First-principles data

r2SCAN run on Zr2Mn3Ni (space group R-3m) finished: cell volume V (hexagonal axes, Z = 3) = 287.6 Å³, volume per atom = 15.98 Å³
r2SCAN run on HfAlN (space group P4/nmm) finished: cell volume V (6 atoms) = 79.56 Å³
MACE-MPA-0 (machine-learned potential) run on Cu4SO (space group P-43m) finished: cell volume V (Z = 1) = 99.12 Å³
SCAN run on SiPb (space group I-4m2) finished: cell volume V (Z = 2) = 95.23 Å³